Simulation summary

[r2SCAN+rVV10 shifted to the HSE06 gap] Na₃HoEr₂Te₆ in C2/m, no. 12: index of refraction at 589 nm for light polarized perpendicular to the ab-plane = 2.71, index of refraction for a-polarized light (589 nm) = 3.01, refractive index along the b axis at 589 nm = 3.01
[HSE06 + spin-orbit coupling] K₂PdSe₂ in Immm, no. 71: σ/τ (undoped, 900 K) = 0.00097 ×10¹⁸ per Ω m s
[r2SCAN] D019 MoIr₃: crystal density = 19.43 g/cm3, E_compound − E_competing phases = -68 meV per atom, cohesive energy = 7.09 eV/atom, density of states at the Fermi level = 0.53 per eV per atom
[r2SCAN] Ni₃InAs in Pmmn, no. 59: magnitude of e²qQ/h at the As site = 68.9 MHz, highest ν_NQR(As) = 36.5 MHz
[r2SCAN+rVV10] P63/mmc Nb2AlC(0001) on P63/mmc Cr2AlC(0001): work of interfacial separation = 5.38 J/m2, d_min (film–substrate) = 2.48 Å, Φ(Nb₂AlC) − Φ(Cr₂AlC) = 0.00227 eV
[r2SCAN+rVV10] RbHg₂UCl₆ in P3̄m1, no. 164: n-type DOS effective mass = 14 m_0, N_C (300 K) = 1.4e+21 cm^-3, energy offset of the next same-spin conduction band = 0.00 eV, valence-band density-of-states effective mass = 18 m_0, effective DOS N_v (T = 300 K) = 2e+21 cm^-3, ΔE to next VB (same spin) = 0.17 eV
[PET-OMat, harmonic, on a structure that the potential relaxed and DFT didn't] Ti₂NbAl₂ in P2₁/m, no. 11: minimum optical mode frequency at Γ from a machine-learning force field (MLFF, imaginary modes negative) = 18 1/cm, ML-potential frequency of the top Gamma-point phonon excluding the LO shift = 346 1/cm, lowest cell-doubling zone-boundary phonon frequency (MLIP, imaginary modes shown as negative) = 8 1/cm, largest imaginary phonon frequency from a machine-learning potential (given as negative, 0 if none) = 0 1/cm, maximum phonon frequency (machine-learning potential) = 359 1/cm, ⟨ω_ph⟩ (ML potential) = 218 1/cm
[r2SCAN+rVV10] K2PdCl4 in P4/mmm, at 300 K: lattice thermal conductivity = 0.96 W/m-K, κ_L (isotopically pure) = 0.97 W/m-K, lattice thermal conductivity at a grain size of 100 nm = 0.79 W/m-K, phononic thermal diffusivity = 0.69 mm²/s, volumetric heat capacity at constant volume = 1.39 MJ/(m³ K), mode-heat-capacity-weighted average anharmonic linewidth as a percentage of frequency = 5.4
[r2SCAN] Y₂MnGa₈ in P4/mmm, no. 123: shear modulus of elasticity = 47.5 GPa, modulus of elasticity in tension = 117 GPa, Poisson ratio (ν) = 0.23, crystal density = 6.46 g/cm3, hydrostatic bulk modulus = 73.0 GPa, universal anisotropy index (5G_V/G_R + K_V/K_R − 6) = 0.14
[r2SCAN] Zr₅TiRh₆ in C2/m, no. 12: ε″ (interband, 0.5 eV) = 51, ε″ (interband, 0.75 eV) = 41, ε″ (interband, 1 eV) = 34, ε″ (interband, 1.25 eV) = 29, ε″ (interband, 1.5 eV) = 26, ε″ (interband, 2 eV) = 24
[r2SCAN+rVV10] Sc₂SbTe in R3̄m, no. 166: Sc-site V_zz = 0.14 ×10²¹ V/m², EFG asymmetry parameter η at the Sc site = 0.00, magnitude of e²qQ/h at the Sc site = 0.732 MHz, highest ν_NQR(Sc) = 0.157 MHz, Sb-site V_zz = 0.44 ×10²¹ V/m², EFG asymmetry parameter η at the Sb site = 0.00
[HSE06] RhSn₄ in P3₁21, no. 152: density of states N(E) averaged over approximately E_F ± 0.4 eV = 0.244 states/eV per atom
[r2SCAN] Mg₃RuZn₈ in P3m1, no. 156: reflectance at 450 nm = 67 %, reflectance at 550 nm = 62 %, reflectance at 633 nm = 64 %, reflectance at 650 nm = 64 %
[r2SCAN] Y₂C₃N₆ in C2/m, no. 12: onset of the high-absorption region (α ≥ 10/μm) = 4.120 eV, spectral reflectance at 589 nm = 14.63 %, 589 nm refractive index = 2.239, extinction coefficient at 589 nm = 0.000, 193 nm refractive index = 2.173, extinction coefficient at 193 nm = 1.403
[r2SCAN] vanadium digermanide in I4/mmm, no. 139: color coordinate L* = 79, redness (a*) = -3, b* value = 1, C* value in CIELAB color space = 4
[PET-OMat-S (machine-learned potential)] Sr₂Cr₂OSe₂F₂ in I4/mmm, no. 139, under an applied pressure of 12 GPa: min. optical phonon freq. at Γ (imag. as negative) = 90.85 1/cm
[r2SCAN] Rh3PdPt12 in P4/mmm: computed electronic band gap = 0.00 eV
[r2SCAN+U] MgV₄O₁₀ in P1̄, no. 2 (remark: the magnetic order is undecided): largest atomic magnetic moment = 0.74 μ_B, magnetization = 0.13 T, energy advantage of parallel spin alignment over the best alternative arrangement = 0.0 meV per magnetic atom
[r2SCAN] Sr₂PtZn₄Ga₃ in P4̄m2, no. 115: Sr-site V_zz = -0.54 ×10²¹ V/m², EFG asymmetry parameter η at the Sr site = 0.66, magnitude of e²qQ/h at the Sr site = 3.97 MHz, highest ν_NQR(Sr) = 0.637 MHz
[HSE06 + spin-orbit coupling] β-BBO, n-type conduction: maximum PF/τ at room temperature = 3.1 ×10¹⁰ W/(m K² s), maximum PF/τ at 600 K = 8.5 ×10¹⁰ W/(m K² s), maximum PF/τ at 900 K = 15 ×10¹⁰ W/(m K² s)
[r2SCAN] LiYbCu2P2 in P-3m1: N_5d(E_F) of Yb in states/(eV·Yb atom) = 0.18, N_4f(E_F) of Yb in states/(eV·Yb atom) = 2.85, N_3d(E_F) of Cu in states/(eV·Cu atom) = 0.14, N_3p(E_F) of P in states/(eV·P atom) = 0.34
[r2SCAN] Ni₂AlSi in P2₁, no. 4: cell volume per atom = 11.5 A^3/atom
[r2SCAN] Y2MnIr3 in R-3m: computed electronic band gap = 0.00 eV
[r2SCAN] Pb2MgTeO6 in R-3: m_e* = 0.64 m_0